Compound; Space group; Case; Theory; Result
ZrMo₂(111) on a HfMo₂(111) substrate; -; -; r²SCAN+rVV10; "work of separation per unit area 6.65 J m⁻²; shortest interatomic distance across the interface 2.66 Å; work function of ZrMo₂ minus that of HfMo₂ 1.04 eV"
C1 Mn2 Sb1; P6₃/mmc; -; PET-OMat-S (machine-learned potential); "C44 17.84 GPa; Voigt-Reuss-Hill Poisson ratio ν_VRH 0.361"
P63/mmc Hf(0001) on F-43m SiGe(110); -; -; r²SCAN+rVV10; "shortest interatomic distance across the interface 2.54 Å; dipole potential step across the interface -0.14 eV"
MnFeGa2; I4/mmm; -; DFT-r2SCAN; "largest site-resolved magnetic moment 3.33 μB; μ_0M_s 0.00 T; absolute spin polarisation at the Fermi level 0.00 %; E(lowest non-FM order) − E(FM) -53 meV per magnetic atom"
C8H4MnO4; P2/c; -; r²SCAN+rVV10; "electron effective mass parallel to the layers 15 m_e; density of states effective mass for electrons 8.1 m_e; 300 K effective density of conduction-band states N_C 5.8e+20 cm^-3; CB1–CB2 separation within the CBM spin channel 0.00 eV; m_h 33 m_e; hole effective mass parallel to the layers 24 m_e"
Ca1 F2 Na2 O7 Si2 Zr1; P2₁/c; -; DFT-HSE06; calculated E_gap 6.74 eV
Ga4 Mo1 Ti3; Pmn2₁; -; DFT-r2SCAN; "d_NN(Ga–Ga) 2.64 Å; nearest-neighbour bond length d(Ti–Ga) 2.66 Å; nearest-neighbour bond length d(Mo–Ga) 2.68 Å"
In2 La6 Ru1; P-62m; Mössbauer signal from 99Ru nuclei; DFT-r2SCAN; Ru isomer shift relative to Ru metal 0.18 mm/s